formula & symmetry & system & functional & remark & result \\
\hline
rhombohedral ScMg$_{2}$Au$_{2}$Zn$_{2}$ & R$\bar{3}$m & - & DFT (r2SCAN) & - & absorptive part of the interband relative permittivity at 3 eV 10; absorptive part of the interband relative permittivity at 5 eV 7.3 \\
BaBiS2F & P4/nmm & - & r2SCAN+rVV10 & - & ρ 5.83 g/cm³ \\
monoclinic Na$_{5}$Zr$_{2}$F$_{13}$ & C2/m & - & DFT (r2SCAN) & - & enthalpy of formation -3.6 eV atom⁻¹ \\
cubic Cu$_{3}$Al$_{2}$W$_{2}$O$_{12}$ & Pn$\bar{3}$ & (210)-oriented surface & r2SCAN+U & may be polar & specific surface energy 1.6 J/m2 \\
tetragonal ordered MgS$_{0.25}$Se$_{0.5}$Te$_{0.25}$ & P$\bar{4}$m2 & - & DFT (LDA) & - & static dielectric constant ε$_{0}$ 7 \\
angelellite (Fe$_{4}$O$_{3}$(AsO$_{4}$)$_{2}$) & P$\bar{1}$ & temperature: 600 K & r2SCAN+U & - & κ$_{lat}$ (a axis) 3.5 W/m-K; lattice thermal conductivity κ$_{l}$ in the b direction 3.7 W/m-K; phonon thermal conductivity parallel to c 2.8 W/m-K \\
RaAg2Cl6 & Immm & - & vdW-DF-cx & - & atomic volume 26 Å³ per atom \\
orthorhombic YWO$_{4}$ & Cmmm & - & harmonic phonons (r2SCAN+U, with PBEsol+U's Born charges) & - & frequency of the most unstable phonon mode from r²SCAN+U (negative, or 0 if all modes are stable) -46 1/cm; phonon ω$_{max}$ (r2SCAN+U) 857 1/cm \\